DFT results

| Formula | Method | Remark | Vibrational entropy at 300 K [k_B per atom] | Zero-point energy [meV/atom] |
|---|---|---|---|---|
| a-Sb28Te20Se52 | r²SCAN+rVV10 | a learned potential made the glass | 5.59 | 20.5 |
| a-(Al2O3)0.333(HfO2)0.667 | r²SCAN+rVV10 | a learned potential made the glass | 2.03 | 78.4 |
| a-(HfO2)0.93(PbO)0.07 | r²SCAN+rVV10 | a learned potential made the glass | 2.55 | 65.8 |
| a-(SiO2)0.621(B2O3)0.221(Al2O3)0.159 | r²SCAN+rVV10 | a learned potential made the glass; the cells have voids | 1.70 | 109 |
| a-Si39C25N36 (at.%, density 3.017 g/cm³) | r²SCAN+rVV10 | a learned potential made the glass | 1.147 | 114 |
| a-(Ta2O5)0.495(La2O3)0.162(Nb2O5)0.144(HfO2)0.198 | r²SCAN+rVV10 | a learned potential made the glass | 2.53 | 68.8 |
| a-Hf0.95Al0.05O0.79N0.79 | r²SCAN+rVV10 | a learned potential made the glass | 2.48 | 68.6 |
| amorphous C75B20Si5 at 2.945 g/cm³ | r²SCAN+rVV10 | a learned potential made the glass | 0.636 | 151 |
| amorphous As33Ge32Se35 | r²SCAN+rVV10 | a learned potential made the glass | 4.64 | 28.1 |
| a-(MgO)0.625(Al2O3)0.25(SiO2)0.125 | r²SCAN+rVV10 | a learned potential made the glass | 1.77 | 85.0 |
| a-Si0.95Al0.05O0.79N0.79 | r²SCAN+rVV10 | a learned potential made the glass | 1.38 | 108 |
| amorphous Zr80Co20 | DFT (r2SCAN) | a learned potential made the glass | 4.69 | 24.9 |